- Hg2TeS (P-4m2), (110) surface, ending in half a plane of Hg over TeS: r2SCAN+rVV10 γ_surf 0.2 J/m²
- Ca1 I3 In1 (Cmcm), (0 2 3) surface plane: r2SCAN+rVV10 γ_surf 0.2 J/m²
- cubic Laves phase YIr2, (1 1 0) surface plane: GGA-PBEsol γ_surf 2.4 J/m²
- Bi1 Na7 S2 (I41md), (1 0 1) surface plane: r2SCAN+rVV10 γ_surf 0.4 J/m²
- B2 Co1 Ru2 (P4/mbm), (2 0 1) surface plane: r²SCAN γ_surf 2.2 J/m²
- Fe2 Ni1 (Cmcm), (1 5 1) surface plane: r²SCAN γ_surf 2.4 J/m²
- Zr2Ti3Ge4 (P21/c), (010) surface, 6.9 Å film: LDA (remark: doubtful: it includes the strain energy of another functional's geometry) γ_surf 2.4 J/m²
- Cd1 Mg1 S1 Se1 (P4/mmm), (1 1 0) surface plane, thickness t = 10.9 Å: PET-OMAD-S (machine-learned potential) γ_surf 0.3 J/m²
- Fe1 Ni1 Pt1 (Imm2), (0 1 3) surface plane: r²SCAN γ_surf 1.9 J/m²
- KInO2 (R-3m), (10-11) surface: r²SCAN γ_surf 0.8 J/m²
- Nb3VO8 (P-4m2), (101) surface: r²SCAN γ_surf 0.9 J/m²
- Mo3 Nb8 O32 Ru1 (P1), (0 1 0) surface plane: r²SCAN (remark: may be polar) γ_surf 0.7 J/m²
- RbNa5As2 (Immm), (010) surface, 8.9 Å film: r²SCAN γ_surf 0.3 J/m²
- Ag1 Ga2 Na1 O4 (I-4), (1 1 2) surface plane: r²SCAN γ_surf 1.3 J/m²
- wakefieldite (YVO4), (1 0 1) surface plane, terminated by Y over 2 O: r²SCAN γ_surf 1.1 J/m²
- Cu4 Y1 Zn8 (I4/mmm), (1 0 0) surface plane: r²SCAN γ_surf 1.3 J/m²
- Al3 Hf2 Mo1 (P63/mmc), (11-20) surface plane: r²SCAN γ_surf 1.9 J/m²
- Ba2 Mg1 O3 (C2/c), (0 0 1) surface plane, terminated by O over Ba: r²SCAN γ_surf 0.8 J/m²
- La3GeC (Pnma), (001) surface: r²SCAN (remark: perhaps lowered by a distortion) γ_surf 0.7 J/m²
- Bi2 Ga1 O6 (P42/mnm), (1 1 0) surface plane: r²SCAN γ_surf 0.5 J/m²
- Al2 Ge2 Li2 Sr1 (R-3m), (0001) surface plane: r²SCAN γ_surf 0.9 J/m²
- Cs2MoOF5 (I4mm), (100) surface, 9.7 Å film: SevenNet-l3i5+D3(BJ) (machine-learned potential) γ_surf 0.2 J/m²
- Rh2CrSn (I4/mmm), (001) surface, ending in half a plane of CrSn over 2 Rh: r²SCAN γ_surf 2.2 J/m²
- Zn2Sn2AsP3 (C2), (310) surface: r²SCAN (remark: may be polar) γ_surf 0.9 J/m²